First-principles data

crystal	space group	case	theory	remark	formation energy from the elements [eV/atom]
orthorhombic MnPt6Co4Fe	Pmm2	-	vdW-DF2	doubtful: it includes the strain energy of another functional's geometry	0.0
ZnAlAsSe	Pmm2	-	r2SCAN	-	-0.7
cubic GaRuCoZr	F-43m	-	r2SCAN	-	-0.5
Ca3Ge3V2O12	Ia-3d	-	r2SCAN	-	-2.6
monoclinic ordered Na0.5Li0.5TlF4	P2/m	-	r2SCAN	-	-2.4
rhombohedral ordered Cd0.4Zn0.6S0.6Se0.4	R3m	-	r2SCAN	-	-0.8
Mn3Fe3As2S	P-62m	-	r2SCAN	-	-0.2
triclinic ordered AgGaS0.5Te1.5	P1	P1 ordering, 58% unlike pairs	r2SCAN	-	-0.3
orthorhombic Al3Ga4P2As5	Imm2	-	PBEsol	-	-0.4
tetragonal InCs2Cl5	I4mm	-	RPA@r2SCAN	-	-1.9
tetragonal HgLa2C2	I4/mmm	-	PBEsol	-	0.0
tetragonal Pt4Ca2LiSi3	P-4m2	-	r2SCAN	-	-1.0
rhombohedral SnNi2Ti2Sb	R3m	-	r2SCAN	-	-0.6
Pb2Ge3	R-3m	-	PET-MAD-S 1.6 (machine-learned potential)	doubtful: it relaxed to a cell whose proportions differ from the given one's by over 8%	0.2
rhombohedral In3ScS6	R3	-	r2SCAN	-	-1.1
tetragonal RhLaSiO	P4/nmm	-	r2SCAN	-	-2.1
MgCd7O8	P3m1	-	r2SCAN	-	-1.4
triclinic PuP4O12	P-1	-	r2SCAN	-	-2.5
monoclinic Ag2SiS3	P2_1/c	-	r2SCANh	-	-0.5
tetragonal Ga3In4MgSr2	P-4m2	-	r2SCAN	-	-0.4
hexagonal Ga3Au2Ca	P6/mmm	-	HSE06	-	-0.4
rhombohedral NbBaAs2	R-3m	-	PBEsol	-	-0.7
orthorhombic Al2AuPt2Zr3Mg	Amm2	-	HSE06	-	-0.9
YMgAl0.762In0.238	P-62m	random substitutional alloy	r2SCAN	-	-0.4